Calculated properties

CsAlTe₂ (space group C2/c) | HSEsol | M_tot 0.00 μB per formula unit
Co₃Zn (space group R3̄m) | PBEsol (remark: another spin order may be lower) | M_tot 4.39 μB per formula unit
CaCr₃Ni₄O₁₂ (space group Im3̄) | PBE+U (remark: another spin order may be lower) | M_tot 12.0 μB per formula unit
TaS5 (space group P21/m) | r2SCAN | M_tot 0.00 μB per formula unit
MnCoPd3Cu3 (space group Pmm2) | PBEsol (remark: another spin order may be lower) | M_tot 6.93 μB per formula unit
Mo₆MnFeAl₄C₄ (space group Cm) | PBEsol (remark: another spin order may be lower) | M_tot 2.32 μB per formula unit
Ag₂Hg₃I₈ (space group P4̄2m) | r2SCAN+D4 | M_tot 0.00 μB per formula unit
Ta₂MoO₆ (space group P3̄1m) | PBEsol (remark: other calculations of this phase find no net moment) | M_tot 2.39 μB per formula unit